When Y2CuAu3Si4 (P-4m2) is calculated with r2SCAN meta-GGA, the occupation n_4d per Y atom is 2.2, the Y 4d-band center vs. E_F (occupied states) is -3.01 eV, the occupation n_3d per Cu atom is 9.7, the Cu 3d-band center vs. E_F (occupied states) is -3.54 eV, the occupation n_5d per Au atom is 9.5 and the Au 5d-band center vs. E_F (occupied states) is -6.27 eV.
When IrAu3 (Pm-3m) (on the lattice of IrPd3) is calculated with DFT (PBEsol), the electron-phonon coupling strength λ is 0.233 and the electronic mean free path ℓ at 300 K is 12.40 nm.
We ran r²SCAN with HSE06's shift on Si0.77Al0.23O1.89 glass (remark: a learned potential made the glass) and found that its calculated Tauc-plot optical bandgap is 6.763 eV and its RI at 633 nm is 1.508.
When the rubidium strontium tantalum oxide RbSr2TaO5 (Immm) is calculated with r2SCAN meta-GGA, the lowest optical phonon frequency at Γ (imaginary shown as negative) is 77.12 cm^-1, the lattice thermal conductivity at 300 K, averaged over x, y and z is 4.414 W/mK and the direction-averaged lattice contribution to the thermal conductivity at 300 K with every element isotopically pure is 4.427 W/mK.
We ran r²SCAN+rVV10 on BaTe2 (C2/c) and found that its convex hull distance ΔE_hull is 31 meV/atom, its E_coh is 3.81 eV per atom, its crystallographic density D_x is 5.38 g/cc and its formation energy per atom including spin-orbit coupling is -1.397 eV per atom.
We ran r²SCAN+U on the strontium indium chromium oxide Sr3InCrO6 (R-3c) (temperature: 600 K) and found that its frequency at which the normalised accumulated lattice thermal conductivity reaches 50% is 66 cm^-1 and its frequency at which the normalised accumulated lattice thermal conductivity reaches 90% is 188 cm^-1.
When the thallium cerium selenide Tl5CeSe4 (C2/m) is calculated with r²SCAN+rVV10, the formation energy from the elements is -0.9 eV per atom.
We ran r2SCAN meta-GGA on TaRhAu2 intermetallic (I-4m2) and found that its mean Bader atomic volume of tantalum is 13.0 Å3, its mean Bader atomic volume of rhodium is 16.0 Å3 and its mean Bader atomic volume of gold is 17.8 Å3.
When the lutetium indium gold oxide LuIn2AuO6 (P-1) is calculated with r²SCAN0+SOC, the volume per atom is 12 Å³/atom.
When FeO2Br (C2/m) is calculated with r2SCAN meta-GGA, the crystallographic density D_x is 5.303 g/cc, the average nearest-neighbour interatomic distance is 2.062 Å, the unit-cell parameter a is 5.595 Å, the lattice parameter b is 3.196 Å, the c is 5.949 Å and the lattice parameter β (conventional cell) is 98.97 deg.
We ran r2SCAN meta-GGA on the yttrium-chlorine pair (Y_{Al}–Cl_{O}) in α-Al2O3 (remark: the host may rearrange around Cl_O–Y_Al(-1)) and found that its (+/-) level relative to the valence band maximum is 7.18 eV.
When the magnesium gallium rhodium oxide MgGaRhO4 (Imma) is calculated with HSE06 hybrid DFT, the calculated minimum vertical gap between the valence and conduction bands is 2.58 eV and the calculated SOC-corrected band gap is 2.59 eV.